First-principles data

Ni3Sn2Sb (#63); PET-OMat-S (machine-learned potential); volume of the conventional unit cell 417.2 Å³; number of formula units Z 4; volume per atom 17.38 Å³
ZnSnO3 (I4/mcm); GAM; volume of the conventional unit cell (20 atoms) 248.6 Å³